Simulation summary

We ran rVV10 on orthorhombic CoAgPtNiAl4 in #47 (periodic 1/1 multilayer) and found that its DOS near EF (about ±0.4 eV) is 0.443 states/eV per atom, its DOS spin polarization near EF is -8.50 % and its maximum spin magnetic moment on a single atom is 0.448 μB.
We ran r²SCAN on tetragonal TiCoPt6 in #123 and found that its magnetic polarization J is 0.32 T and its spin polarization at the Fermi level is -9 %.
When triclinic BaCr2AsO10 in #2 is calculated with r²SCAN, the electron effective mass at 21° from [11−1] is 8.3 m_e, the me* at 19° from the ab-plane normal is 14 m_e and the electron effective mass at 20° from [1−1−1] is 31 m_e.
We ran r²SCAN on orthorhombic Cd4N2Se in #63 and found that its average volume per atom is 17.3 Å3/atom.
We ran r²SCAN on hexagonal LaRhAs in #194 and found that its La 5d orbital occupancy per atom is 2.0, its centroid of the occupied La 5d PDOS (EF = 0) is -2.44 eV, its La 4f orbital occupancy per atom is 0.2, its centroid of the occupied La 4f PDOS (EF = 0) is -1.53 eV, its Rh 4d orbital occupancy per atom is 8.4 and its centroid of the occupied Rh 4d PDOS (EF = 0) is -2.16 eV.
We ran r2SCAN+D3(BJ) on a free-standing 2D crystal of rhombohedral ZrSeHI in #160 (1L nanosheet) and found that its calculated E_gap is 2.09 eV.
When rhombohedral BiMo6Te6I in #148 is calculated with rev-vdW-DF2, the mass density is 7.76 g/cm^3, the formation energy ΔEcp relative to the most competing phases is 55 meV atom⁻¹ and the DOS at the Fermi level is 0.55 per eV per atom.
When tetragonal Tl4VSe4 in #121 is calculated with r2SCAN+rVV10, the density of states at the Fermi level with spin-orbit coupling is 0.25 per eV per atom.
We ran HSE on tetragonal La2O2ClI in #99 and found that its calculated E_gap is 4.86 eV.
When Bi2ZnTiO6 in I4mm is calculated with r2SCAN with spin–orbit coupling, the hole-band spin splitting is 5 meV, the valence-band spin-splitting constant is 0.16 eV Å, the spin splitting of the conduction band is 23 meV and the conduction-band spin-splitting coefficient α is 0.49 eV Å.
We ran r²SCAN on rhombohedral Ti2Co3Al in #166 (in the Sc2Co3Al lattice) (remark: without LO-TO splitting) and found that its highest phonon wavenumber at q = 0 (without LO–TO splitting) is 448 1/cm.
When Sr2PbO4 in Pbam is calculated with r²SCAN, the bulk modulus B is 104 GPa.
We ran PBEsol+DMFT on cubic FeGaSi in #216 and found that its maximum dynamically screened moment of a d shell in the paramagnetic state is 0.434 μB, its largest instantaneous d-shell magnetic moment is 1.708 μB and its QP mass enhancement is 1.454.
When monoclinic K3LiIrO4 in #15 (evaluated at temperature T = 300 K) is calculated with r²SCAN, the κph ∥ a is 2.0 W/(m·K), the b-axis lattice thermal conductivity is 1.0 W/(m·K) and the κ_lat (c axis) is 1.5 W/(m·K).
We ran GGA-PBEsol on rhombohedral V3Mo2 in #166 (uniaxial strain ε = -0.75% along [0001]) and found that its wavenumber of the lowest-lying optical phonon at the Brillouin zone centre (negative if imaginary) is 209.0 1/cm.
When orthorhombic Gd3In3Si in #44 is calculated with PET-OMat-S (machine-learned potential), the Hill shear modulus is 26.54 GPa, the Hill-averaged Young's modulus is 68.34 GPa, the Poisson's ratio from the Hill-averaged bulk and shear moduli is 0.287, the isotropic aggregate VP is 3.442 km/s, the isotropic aggregate VS is 1.880 km/s and the θD from the mean sound velocity is 208.9 K.